Computed values

Compound, Space group, Case, Functional, Remark, Result
Bi2Fe4O9, Pbam, O 1s core level, r2SCAN+U, -, binding energy with respect to the top of the valence band 528.16 eV
Ba3Ge6O9N4, P3, -, r2SCAN, -, average on-site harmonic force constant for barium 78 N/m; average on-site harmonic force constant for germanium 545 N/m; average on-site harmonic force constant for oxygen 232 N/m; average on-site harmonic force constant for nitrogen 374 N/m
Ba2Zn7Al, P-4m2, -, r2SCAN, "metallic, and in good metals electrons carry most of the heat", K/G 3.43; longitudinal wave speed cL 3.30 km s⁻¹; sound velocity vT (shear mode) 1.51 km s⁻¹; Debye-averaged speed of sound 1.70 km s⁻¹; Debye temperature 181 K; minimum lattice thermal conductivity 0.45 W/(m·K)
Cu6ZnO8, Fm-3m, -, r2SCAN, -, enthalpy of formation -0.80 eV/atom
Rb3K11(Se3)(PO4)4 (120) surface, P1, -, r2SCAN, -, surface formation energy 0.34 J m⁻²
CdGa4P4Te, R3m, -, PET-OMat-S+D3(BJ) (machine-learned potential), -, lowest q = 0 optical phonon frequency ν_opt (minus sign if imaginary) 20.61 1/cm
Rb2Sb4S7, P21/c, -, HSEsol, -, calculated band gap 1.80 eV
Y5Mg2Ni2, Cmce, -, r2SCAN, -, Vzz(Mg) -1.18 ×10²¹ V/m²; Mg-site field-gradient asymmetry parameter 0.11; magnitude of the Mg quadrupole coupling constant 5.68 MHz; highest-frequency Mg NQR line 1.70 MHz; Vzz(Ni) -2.26 ×10²¹ V/m²; Ni-site field-gradient asymmetry parameter 0.38
Ca2Pd3Ag, R-3m, -, r2SCAN, -, modulus of rigidity 37.0 GPa; elastic modulus 98.2 GPa; ν 0.33; density ρ 7.22 g/cm3; incompressibility K 93.7 GPa; A^U 0.46
amorphous Si61Ta18Al16Ti5 oxide, -, -, a learned potential, -, density ρ 3.136 g/cm3; number density (ρN) 64.196 atoms/nm³; mean coordination number (CN) of cations 4.213
Y2GeNbN5, Cmc21, conduction-band electrons, HSE06 + SOC, -, Seebeck coefficient S at T = 600 K and doping concentration 1e+18 cm⁻³ -514 μV K⁻¹; Seebeck coefficient S at T = 600 K and doping concentration 1e+19 cm⁻³ -319 μV K⁻¹; Seebeck coefficient S at T = 600 K and doping concentration 1e+20 cm⁻³ -144 μV K⁻¹; Seebeck coefficient S at T = 600 K and doping concentration 1e+21 cm⁻³ -35 μV K⁻¹
Hf2Pt3Zn2, C2/m, -, r2SCAN, -, plasma energy 3.34 eV; Fermi velocity vF (rms) 4.95 ×10⁵ m/s; λ × ρ0 23.6 ×10⁻¹⁶ Ω m²; lowest free-carrier plasma energy 3.08 eV; largest principal plasma frequency 3.67 eV; product of resistivity and electron mean free path along the most favourable axis 19.4 ×10⁻¹⁶ Ω m²
Sr2MgTe3, Pnma, -, r2SCAN+rVV10, -, electron effective mass m* 0.42 m_e
monoclinic K2AgF4, -, -, r2SCAN, -, u_rms(F) along a at 298 K 0.143 angstrom; u_rms(F) along b at 298 K 0.135 angstrom; r.m.s. amplitude of thermal vibration of F along the c-axis at T = 298 K 0.139 angstrom
CsCl-type CdO, -, -, HSE06 + SOC, -, ni(300 K) 3.4e+19 per cm³; ni(600 K) 5.1e+19 per cm³; ni(900 K) 7.6e+19 per cm³
B2 VRu, Pm-3m, -, r2SCAN, "metallic, and in good metals electrons carry most of the heat", K/G 2.51; longitudinal wave speed cL 6.39 km s⁻¹; sound velocity vT (shear mode) 3.26 km s⁻¹; Debye-averaged speed of sound 3.65 km s⁻¹; Debye temperature 457 K; minimum lattice thermal conductivity 1.3 W/(m·K)